According to r2SCAN meta-GGA, LaCo2SnSb (P4/nmm) has an electric field gradient (EFG) V_zz at antimony nuclei of -0.95 ×10²¹ V/m², a Sb quadrupolar asymmetry parameter η_Q of 0.00, a Sb NQCC (absolute value) of 12.5 MHz and a max. NQR freq. (Sb) of 3.74 MHz. According to r2SCAN+rVV10, C19H15NO2S (P-1, triclinic) has an electric field gradient (EFG) V_zz at nitrogen nuclei of -8.41 ×10²¹ V/m², a N quadrupolar asymmetry parameter η_Q of 0.23, a N NQCC (absolute value) of 4.16 MHz, a max. NQR freq. (N) of 3.36 MHz, an electric field gradient (EFG) V_zz at sulfur nuclei of 5.69 ×10²¹ V/m² and a S quadrupolar asymmetry parameter η_Q of 0.12. At the r2SCAN+rVV10 level, Rb2NiCrSe4 (Fddd, orthorhombic) shows an electric field gradient (EFG) V_zz at rubidium nuclei of 1.32 ×10²¹ V/m², a Rb quadrupolar asymmetry parameter η_Q of 0.13, a Rb NQCC (absolute value) of 4.25 MHz, a max. NQR freq. (Rb) of 2.13 MHz, an electric field gradient (EFG) V_zz at nickel nuclei of -9.84 ×10²¹ V/m² and a Ni quadrupolar asymmetry parameter η_Q of 0.06. At the r2SCAN meta-GGA level, LuRu2Si2 (I4/mmm, tetragonal) shows an electric field gradient (EFG) V_zz at lutetium nuclei of -21.2 ×10²¹ V/m², a Lu quadrupolar asymmetry parameter η_Q of 0.00, a Lu NQCC (absolute value) of 1792 MHz, a max. NQR freq. (Lu) of 384 MHz, an electric field gradient (EFG) V_zz at ruthenium nuclei of 6.29 ×10²¹ V/m² and a Ru quadrupolar asymmetry parameter η_Q of 0.00. At the r2SCAN meta-GGA level, HfTiNbRh (P4mm, tetragonal) shows an electric field gradient (EFG) V_zz at hafnium nuclei of 2.37 ×10²¹ V/m², a Hf quadrupolar asymmetry parameter η_Q of 0.00, a Hf NQCC (absolute value) of 193 MHz, a max. NQR freq. (Hf) of 41.4 MHz, an electric field gradient (EFG) V_zz at titanium nuclei of 0.17 ×10²¹ V/m² and a Ti quadrupolar asymmetry parameter η_Q of 0.00. At the r2SCAN meta-GGA level, Ca2Pd3Ga4 (Fmmm, orthorhombic) shows an electric field gradient (EFG) V_zz at calcium nuclei of -1.64 ×10²¹ V/m², a Ca quadrupolar asymmetry parameter η_Q of 0.38, a Ca NQCC (absolute value) of 1.62 MHz, a max. NQR freq. (Ca) of 0.342 MHz, an electric field gradient (EFG) V_zz at gallium nuclei of -7.18 ×10²¹ V/m² and a Ga quadrupolar asymmetry parameter η_Q of 0.28. According to r2SCAN meta-GGA, BaPtInSn2 (Imm2, orthorhombic) has an electric field gradient (EFG) V_zz at barium nuclei of 3.96 ×10²¹ V/m², a Ba quadrupolar asymmetry parameter η_Q of 0.20, a Ba NQCC (absolute value) of 22.6 MHz, a max. NQR freq. (Ba) of 11.4 MHz, an electric field gradient (EFG) V_zz at indium nuclei of 16.0 ×10²¹ V/m² and an In quadrupolar asymmetry parameter η_Q of 0.26. At the r2SCAN+rVV10 level, NaGdTe4 (P4/nbm) shows an electric field gradient (EFG) V_zz at sodium nuclei of 0.076 ×10²¹ V/m², a Na quadrupolar asymmetry parameter η_Q of 0.02, a Na NQCC (absolute value) of 0.190 MHz, a max. NQR freq. (Na) of 0.095 MHz, an electric field gradient (EFG) V_zz at gadolinium nuclei of 2.98 ×10²¹ V/m² and a Gd quadrupolar asymmetry parameter η_Q of 0.01.